Simulation summary

Task: estimate the r²SCAN result for CaC2-I (+1.5% [110] uniaxial strain).
Answer: ⟨ε⊥⟩ -0.180 %